Computed values

Q: What does DFT-r2SCAN give for AgMgVO4 (space group Pnma) (remark: without LO-TO splitting)?
A: The highest-frequency Γ mode without LO–TO splitting is 909 cm^-1.

Task: estimate the r2SCAN+U+rVV10 result for FeSn₂(BO₃)₂ (space group C2/m) (remark: without LO-TO splitting).
Answer: highest-frequency Γ mode without LO–TO splitting 1295 cm^-1